Computed values

Eliashberg theory (on r2SCAN's linear response, with PBEsol's spin-orbit correction) predicts that HfTi3N4 in Pm-3m has a coherence length without defects in r2SCAN, with any correction for spin-orbit coupling of 37 nm, a product of λ and the phonons' mean square energy in r2SCAN, with any correction for spin-orbit coupling of 1137 meV² and a logarithmic mean energy of the phonons that couple in r2SCAN, with any correction for spin-orbit coupling of 27.5 meV.
Eliashberg theory (on r2SCAN's linear response, with PBEsol's spin-orbit correction) gives HfZr2N in Immm, No. 71 (spin-orbit: if heavy) a coherence length without defects in r2SCAN, with any correction for spin-orbit coupling of 4531 nm and a product of λ and the phonons' mean square energy in r2SCAN, with any correction for spin-orbit coupling of 243 meV².